Within HSE06 + spin-orbit coupling, conduction-band electrons in PdSnS3 (C2/m, no. 12) is found to have a max. power factor/τ (Seebeck magnitude ≥ 100 μV/K, T = 600 K) of 19 ×10¹⁰ W/(m K² s).
Within DFT-r2SCAN, Ag2HP3O9 (P-1, no. 2) is found to have a per-atom electron population of the occupied Ag(4d) states of 9.9, a centroid of the occupied Ag 4d PDOS (E_VBM = 0) of -1.20 eV, a per-atom electron population of the occupied H(1s) states of 0.4, a centroid of the occupied H 1s PDOS (E_VBM = 0) of -8.81 eV, a per-atom electron population of the occupied P(3p) states of 1.1 and a centroid of the occupied P 3p PDOS (E_VBM = 0) of -6.80 eV.